According to r²SCAN with HSE06 band edges, interstitial H in Ag2InGaS4 [I-4] (in the growth that favours it most) has a formation energy (charge +1, Fermi level at VBM) of 0.28 eV and a formation energy (charge -1, Fermi level at VBM) of 3.67 eV.